DFT results

Crystal & Symmetry & Functional & Result \\
\hline
Mo$_{3}$CsTe$_{6}$ & P2$_{1}$/m, monoclinic & r2SCAN+rVV10 & unit-cell volume (20 atoms) 653.0 Å³ \\
Zn$_{2}$Ca$_{2}$Si$_{3}$ & Cmcm, orthorhombic & r²SCAN & unit-cell volume (28 atoms) 533.7 Å³; volume per atom 19.06 Å³ \\
Li3La & P4/mmm & PBE & unit-cell volume (Z = 1) 107.4 Å³; volume per atom 26.85 Å³ \\
cubic perovskite NiAgF$_{3}$ & Pm-3m, cubic & r2SCAN+rVV10 & unit-cell volume (5 atoms) 60.10 Å³ \\
MnLaSbN & P4/nmm, tetragonal & r2SCAN+rVV10 & unit-cell volume 176.6 Å³; number of atoms in the cell 8 \\
SrSiAs$_{2}$ & I-42d, tetragonal & HSE06+D3 & unit-cell volume (Z = 4) 381.9 Å³; volume per atom 23.87 Å³ \\
Ca6Si5N2 & Pmmn & r²SCAN & unit-cell volume 546.5 Å³; number of atoms in the cell 26; volume per atom 21.02 Å³ \\
SnGeTe$_{2}$ & P4/mmm, tetragonal & LDA & unit-cell volume (4 atoms) 112.2 Å³ \\
PtNi$_{3}$Pd$_{8}$ & P1, triclinic & PBEsol & unit-cell volume 165.1 Å³; number of atoms in the cell 12 \\
AgBa$_{2}$Sb & Fm-3m, cubic & revPBE+D3(BJ) & unit-cell volume (Z = 4) 546.1 Å³ \\
Na3DyCl6 & P21/c & r2SCAN+rVV10 & unit-cell volume (20 atoms) 485.0 Å³ \\
BiCuOTe (bismuth copper oxytelluride) & P4/nmm, tetragonal & r2SCANh & unit-cell volume (8 atoms) 155.3 Å³; volume per atom 19.41 Å³ \\
Cu & Fm-3m & PBEsol & unit-cell volume (4 atoms) 44.93 Å³ \\
tetragonal chalcocite (cuprous sulfide) & - & MACE-MPA-0 (machine-learned potential) & unit-cell volume 179.6 Å³; number of atoms in the cell 12 \\
AgFeF4 & Cmmm & PBEsol & unit-cell volume (Z = 2) 169.1 Å³; volume per atom 14.09 Å³ \\
O3-NaCrO2 & R-3m & PBEsol & unit-cell volume (hexagonal axes, 12 atoms) 122.1 Å³; volume per atom 10.17 Å³ \\